Formula; Space group; System; Method; Result; experimental value
YScAl2; Fm-3m; -; DFT-PBEsol; resistivity at 300 K of a square wire 8 nm wide 57.4 μΩ cm; -
cubic Cs2KSb; F-43m, cubic; element: K; r2SCAN, harmonic; "lowest optical phonon at Γ (negative if imaginary) by r2SCAN 47 cm⁻¹; highest phonon at Γ without the LO shift by r2SCAN 91 cm⁻¹; lowest phonon among the waves that double the cell (negative if imaginary) by r2SCAN 8 cm⁻¹; most imaginary phonon (negative, or 0 if there is none) by r2SCAN 0 cm⁻¹; top of the phonon spectrum by r2SCAN 106 cm⁻¹; mean phonon frequency by r2SCAN 61 cm⁻¹"; -
scheelite-type BaMoO4; I4_1/a, tetragonal; -; hybrid DFT (HSE06); calculated band gap 5.6 eV; optical gap 4.47 eV (scheelite, powder, ball-milled 30 min at 850 rpm, crystallite size 27 nm, UV-Vis absorption)
tetragonal LaScSb; I4/mmm, tetragonal; -; DFT (r2SCAN); volume 29 Å³ per atom; -
TlInS2-III (11-20) surface; P6_3/mmc, hexagonal; 7.7 Å film; DFT-PBEsol; "mean distance to the nearest neighbour 2.654 Å; distance between the film's outermost nuclei 6.479 Å; shortest distance between two atoms 2.478 Å"; -
monoclinic TlBi(PO4)2; C2/m, monoclinic; -; hybrid DFT (HSE06); calculated band gap 3.8 eV; -
UO3; I4/mcm; -; DFT (r2SCAN); "density 6.50 g/cm³; cohesive energy 6.74 eV/atom"; UO3 (orthorhombic): density 7.29 g/cm³
tetragonal BaCuTe2; P4/nmm, tetragonal; -; r2SCAN+rVV10; "density 6.24 g/cm³; cohesive energy 3.92 eV/atom; states at Fermi level 0.184 per eV per atom"; -